{"formula": "orthorhombic HfTi₂AlN", "sg": "Cmcm, no. 63", "xc": "DFT (r2SCAN)", "resistivity times mean free path along worst axis [×10⁻¹⁶ Ω m²]": 50.3}
{"formula": "ScNi2P2", "sg": "P4/nmm", "xc": "DFT (r2SCAN)", "resistivity times mean free path along worst axis [×10⁻¹⁶ Ω m²]": 27.0}
{"formula": "WPdPt", "sg": "Imm2", "xc": "DFT (r2SCAN)", "resistivity times mean free path along worst axis [×10⁻¹⁶ Ω m²]": 23.6}
{"formula": "orthorhombic Pd₄Cu₅", "sg": "Immm, no. 71", "xc": "DFT (r2SCAN)", "resistivity times mean free path along worst axis [×10⁻¹⁶ Ω m²]": 12.7}
{"formula": "LaNb2Ge2", "sg": "I4/mmm", "xc": "DFT (r2SCAN)", "resistivity times mean free path along worst axis [×10⁻¹⁶ Ω m²]": 61.4}
{"formula": "tetragonal Ba₂MgAg₃In₄", "sg": "P4̄m2, no. 115", "xc": "DFT (r2SCAN)", "resistivity times mean free path along worst axis [×10⁻¹⁶ Ω m²]": 27.2}
{"formula": "tetragonal RhGa₄Al", "sg": "I4/mcm, no. 140", "xc": "DFT (r2SCAN)", "resistivity times mean free path along worst axis [×10⁻¹⁶ Ω m²]": 20.5}
{"formula": "tetragonal Sc₃Rh₂Pd", "sg": "P4/mmm, no. 123", "xc": "DFT (r2SCAN)", "resistivity times mean free path along worst axis [×10⁻¹⁶ Ω m²]": 18.1}
{"formula": "orthorhombic Pd₈AgSi₂", "sg": "Immm, no. 71", "xc": "DFT (r2SCAN)", "resistivity times mean free path along worst axis [×10⁻¹⁶ Ω m²]": 16.8}
{"formula": "tetragonal VFe₆Si", "sg": "P4/mmm, no. 123", "xc": "DFT (r2SCAN)", "resistivity times mean free path along worst axis [×10⁻¹⁶ Ω m²]": 12.9, "spin polarisation of current [%]": 40}
{"formula": "rhombohedral Ca₆In₅N", "sg": "R3̄c, no. 167", "xc": "DFT (r2SCAN)", "resistivity times mean free path along worst axis [×10⁻¹⁶ Ω m²]": 46.8}
{"formula": "orthorhombic Ta₃Cu", "sg": "Cmmm, no. 65", "xc": "DFT (r2SCAN)", "resistivity times mean free path along worst axis [×10⁻¹⁶ Ω m²]": 11.9}
{"formula": "monoclinic AgV₄S₈", "sg": "C2/m, no. 12", "xc": "DFT (r2SCAN)", "resistivity times mean free path along worst axis [×10⁻¹⁶ Ω m²]": 267}
{"formula": "LaYAu2", "sg": "P4/mmm", "xc": "DFT (r2SCAN)", "resistivity times mean free path along worst axis [×10⁻¹⁶ Ω m²]": 14.6}
{"formula": "ScPd2Si", "sg": "Pnma", "xc": "DFT (r2SCAN)", "resistivity times mean free path along worst axis [×10⁻¹⁶ Ω m²]": 35.8}
{"formula": "monoclinic Fe₃Ni₄Ir", "sg": "C2/m, no. 12", "xc": "DFT (r2SCAN)", "resistivity times mean free path along worst axis [×10⁻¹⁶ Ω m²]": 12.2, "spin polarisation of current [%]": 46}